First-principles data

[HSE06+SOC] CaSn4Te5 (Immm, orthorhombic): undoped Seebeck coefficient (300 K) = 148 μV/K, undoped Seebeck coefficient (600 K) = 83 μV/K, undoped Seebeck coefficient (900 K) = 66 μV/K
[optB88-vdW] BaRh2GaAs (I4mm, tetragonal), under biaxial strain of +1% in the (100) plane: volume = 22.1 Å³ per atom